{"compound": "film of tetragonal MgGeAs2(100) on hexagonal CaP(10-10)", "method": "r2SCAN+rVV10 with HSE06 band edges", "valence band offset ΔE_v (positive if lower in the substrate) [eV]": -0.19, "conduction band offset ΔE_c (positive if lower in the substrate) [eV]": 0.30}
{"compound": "BaPt2Zn4", "space_group": "P42/mnm, No. 136", "method": "r2SCAN", "principal component of the electric field gradient at the barium site [×10²¹ V/m²]": -10.7, "η_Q(Ba)": 0.62, "abs(C_Q) for Ba [MHz]": 61.2, "highest nuclear quadrupole resonance frequency of barium [MHz]": 32.5, "principal component of the electric field gradient at the zinc site [×10²¹ V/m²]": 6.78, "η_Q(Zn)": 0.33}